DFT results

AgAuCu2Pd (C2/m) | r2SCAN | EFG Vzz (Pd): -1.35 ×10²¹ V/m² | Pd quadrupolar asymmetry parameter ηQ: 0.48 | Pd quadrupolar coupling magnitude: 21.5 MHz | highest zero-field quadrupole resonance frequency of the Pd nuclei: 6.19 MHz | EFG Vzz (Ag): 1.47 ×10²¹ V/m² | Ag quadrupolar asymmetry parameter ηQ: 0.47
Ag2BaMgO8V2 (P-3), Va_V | r2SCAN with HSE06 band edges | transition level ε(0/-) measured from the VBM: 1.97 eV | transition level ε(0/-) measured down from the CBM: 2.45 eV | transition level ε(-/2-) measured from the VBM: 2.23 eV | transition level ε(-/2-) measured down from the CBM: 2.19 eV | transition level ε(2-/3-) measured from the VBM: 2.39 eV | transition level ε(2-/3-) measured down from the CBM: 2.04 eV
Li3Np2S6Ti (C2/m) | r2SCAN | energy above hull (E_hull): 51 meV atom⁻¹ | cohesive energy Ec: 4.77 eV/atom | volumetric mass density: 5.09 g/cm³ | spin-orbit-corrected formation energy per atom: -1.753 eV/atom
AsSc4Te3 (I4/mmm) | r2SCAN | calculated VBM–CBM gap: 0.00 eV
Rb2B12H12 (rubidium closo-dodecaborate) (Fm-3), at 300 kelvin | r2SCAN | frequency at 50% cumulative lattice thermal conductivity: 37 1/cm | frequency at 90% cumulative lattice thermal conductivity: 71 1/cm
Rh2SrZn2 (I4/mmm) | r2SCAN | 450 nm reflectance: 46 % | 550 nm reflectance: 54 % | 633 nm reflectance: 60 % | 650 nm reflectance: 60 %
LaLi3Te3 (R-3) | r2SCAN+rVV10 | energy above hull (E_hull): 34 meV atom⁻¹ | cohesive energy Ec: 3.77 eV/atom | volumetric mass density: 4.38 g/cm³ | spin-orbit-corrected formation energy per atom: -1.390 eV/atom
tungstenite (tungsten(IV) sulfide) (P6_3/mmc), N_S-Re_W complex | HSE06 (remark: the donor level of Re_W is probably too deep) | E_bind (positive if bound) for N_S′ + Re_W• ⇌ (N_S-Re_W)×: 0.48 eV
BaCoF6Li (P2_1/c) | r2SCAN+U shifted to the HSE06 gap | long-wavelength index of refraction: 1.55 | ε_inf: 2.41 | refractive index at 589 nm: 1.57 | long-wavelength Δn: 0.075 | birefringence at 589 nm: 0.085 | constringence: 41
O6PdPtSe2 (P-1) | r2SCAN+rVV10 | electron effective mass m*: 1.49 m_e
AuC3Zr4 (P6_3/mmc) | r2SCAN | B0: 180 GPa
Dy(IO3)3 (dysprosium(III) iodate) (P2_1/c) | r2SCAN (remark: 4f levels left out) | energy above hull (E_hull): 0.0 meV atom⁻¹ | volumetric mass density: 5.73 g/cm³ | spin-orbit-corrected formation energy per atom: -1.050 eV/atom; vs lab value: Dy(IO3)3 (phase not stated): density 5.86 g/cm³ (calculated X-ray density), formation enthalpy -1377 kJ/mol (298.15 K)
AgCuO2 (C2/m), N_O, atomic chemical potentials pinned by the products of host decomposition | r2SCAN with HSE06 band edges (remark: further charges may be stable) | formation energy E_f of the defect with charge +1 for a Fermi level at the top of the valence band: 4.49 eV | formation energy E_f of the defect with charge -1 for a Fermi level at the top of the valence band: 4.71 eV
Mo2AlSb3 (P-4m2) | r2SCAN | DOS within ~0.2 eV of EF: 0.352 states/eV per atom | degree of spin polarisation around EF: 45.14 % | largest atomic spin magnetic moment: 0.780 μB | isotropically averaged Drude plasma energy: 2.474 eV | intraband plasma frequency ωp (E ∥ ab): 2.642 eV | Drude plasma energy ħω_p along the c axis: 2.099 eV
Ag5Au4Sn (C2/m) | r2SCAN | 5p-projected electron count per Sn site in the occupied bands: 2.9 | EF-referenced center of mass of the occupied Sn 5p partial DOS: -4.05 eV
fergusonite yttrium orthotantalate (C2/c) | r2SCAN shifted to the HSE06 gap | refractive index n at 54° from [100] (λ = 589 nm): 2.03 | b-axis refractive index at 589 nm: 2.04 | RI at 589 nm (13° from the c axis): 2.13
monolayer MoS2 channel with an amorphous Ta0.9Be0.1O2.35 dielectric | dielectric-dependent PBE0 (remark: a learned potential made the glass; this method failed its lab check) | calculated electronic band gap of the insulating layer: 5.465 eV
Nb4NiP (P4/mcc) | r2SCAN | 4d-projected local density of states at the Fermi level per eV per niobium atom: 0.82 | 3d-projected local density of states at the Fermi level per eV per nickel atom: 0.49 | 3p-projected local density of states at the Fermi level per eV per phosphorus atom: 0.077
C11H9F2N3O2 (P2_1) | r2SCAN+rVV10 | E_f: -0.27 eV/atom
Ge2Pt5 (C2/c) | r2SCAN | 5d-projected electron count per Pt site in the occupied bands: 9.0 | EF-referenced center of mass of the occupied Pt 5d partial DOS: -3.39 eV | 4s-projected electron count per Ge site in the occupied bands: 1.4 | EF-referenced center of mass of the occupied Ge 4s partial DOS: -9.43 eV | 4p-projected electron count per Ge site in the occupied bands: 2.6 | EF-referenced center of mass of the occupied Ge 4p partial DOS: -4.56 eV
Ba4P2Pd (I-42d) | r2SCAN+rVV10 and r2SCAN (remark: signs depend on the cell's orientation) | piezoelectric tensor component e14: -0.08 C/m2 | piezoelectric tensor component e36: 0.27 C/m2
Ti0.42Te0.58O2 glass | r2SCAN+rVV10 (remark: a learned potential made the glass; this method failed its lab check; its conductivities tend to be low) | vibrational thermal conductivity at 100 K in the Allen–Feldman model: 0.336 W/(m·K) | vibrational thermal conductivity at 150 K in the Allen–Feldman model: 0.457 W/(m·K) | vibrational thermal conductivity at 200 K in the Allen–Feldman model: 0.545 W/(m·K) | vibrational thermal conductivity at 250 K in the Allen–Feldman model: 0.610 W/(m·K) | vibrational thermal conductivity at 400 K in the Allen–Feldman model: 0.717 W/(m·K) | vibrational thermal conductivity at 500 K in the Allen–Feldman model: 0.751 W/(m·K)
As12CaIr4 (Im-3) | r2SCAN | density of electronic states at εF: 0.29 per eV per atom
SrWxMo1−xO4 (x = 0.5) (I4_1/a), statistically disordered mixed crystal | r2SCAN | E_f: -2.83 eV/atom